Calculated properties

We ran r2SCAN+rVV10 with HSE06 band edges on a N atom occupying an O lattice site (N_O) in monoclinic SrSeO3 in P2_1/c, monoclinic (at (0.35, -0.06, 0.77) on a 4e lattice site) (remark: further charges may be stable) and found that its ε(3+/2+) − E_v is 0.64 eV, its E_c − ε(3+/2+) is 5.25 eV, its ε(2+/0) − E_v is 0.97 eV, its E_c − ε(2+/0) is 4.92 eV, its ε(0/1-) − E_v is 2.04 eV and its E_c − ε(0/1-) is 3.85 eV.
When orthorhombic Bi2PtSr in Cmmm, orthorhombic is calculated with r2SCAN+rVV10, the absorptive part of the interband relative permittivity at 3 eV is 11 and the absorptive part of the interband relative permittivity at 5 eV is 7.8.
We ran DFT-r2SCAN on hexagonal Zn4Ni3 in P6_3/m, hexagonal and found that its small-sphere absorption in water over the 400–700 nm range is 21 μm²/μm³ and its small-sphere absorption in water over the 700–1350 nm range is 4.5 μm²/μm³.
When tetragonal Al2IrNiCo2Mn2 in P-4m2, tetragonal is calculated with DFT-r2SCAN, the atomic volume is 12 Å^3/atom.